Calculated properties

We ran r2SCAN with spin–orbit coupling on electron transport in CsCl-type BrRb (Pm-3m, cubic) and found that its thermopower at 300 K for a doping level of 1e+18 cm⁻³ is -350 μV K⁻¹, its thermopower at 300 K for a doping level of 1e+19 cm⁻³ is -165 μV K⁻¹ and its thermopower at 300 K for a doping level of 1e+20 cm⁻³ is -46 μV K⁻¹. When holes in the valence band of Al14Ca12O33 (I-4, tetragonal) is calculated with r2SCAN with spin–orbit coupling (remark: The holes are so heavy that they may hop rather than move in bands, which the calculation assumes), the thermopower at 300 K for a doping level of 1e+18 cm⁻³ is 727 μV K⁻¹, the thermopower at 300 K for a doping level of 1e+19 cm⁻³ is 528 μV K⁻¹ and the thermopower at 300 K for a doping level of 1e+20 cm⁻³ is 328 μV K⁻¹. When holes in the valence band of PbSe2 (I4/mcm, tetragonal) is calculated with HSE06 with spin–orbit coupling, the thermopower at 300 K for a doping level of 1e+18 cm⁻³ is -39 μV K⁻¹, the thermopower at 300 K for a doping level of 1e+19 cm⁻³ is 8 μV K⁻¹, the thermopower at 300 K for a doping level of 1e+20 cm⁻³ is 76 μV K⁻¹ and the thermopower at 300 K for a doping level of 1e+21 cm⁻³ is 24 μV K⁻¹. We ran r2SCAN with spin–orbit coupling on electron transport in chalcopyrite In0.5Ga0.5As (remark: The undoped crystal's own electrons and holes change the coefficient by 10 μV/K or more up to 10¹⁸ per cm³ at 900 K, and the second set's often at heavier doping and lower temperature too. Those values hang on the gap, and on giving electrons and holes the same relaxation time. r2SCAN usually makes a gap too narrow. HSE06 gives these bands a gap of 0.80 eV) and found that its thermopower at 300 K for a doping level of 1e+18 cm⁻³ is -103 μV K⁻¹ and its thermopower at 300 K for a doping level of 1e+19 cm⁻³ is -35 μV K⁻¹.